According to BEEF-vdW, CaMg6La (P-6m2, no. 187) has a density of states within about 0.2 eV of the Fermi level of 0.884 states/eV per atom, an elastic constant C11 of 30.28 GPa, an elastic constant C12 of 45.24 GPa, an elastic constant C13 of 17.91 GPa, an elastic constant C33 of 67.82 GPa and an elastic constant C44 of 12.40 GPa.